CH3F2NOS (space group P-1, triclinic), at 2 GPa / PET-OMAD-S+D3(BJ) (machine-learned potential) / lowest optical phonon at the zone centre (negative if imaginary): 73.37 cm⁻¹